Calculated properties

orthorhombic BaSrSiS4 (Pnma, no. 62) by r²SCAN -> total spin moment 0.00 μB per formula unit
Sc3VO6 (R3) by PBEsol (remark: another spin order may be lower) -> magnetic moment 2.0 μB per formula unit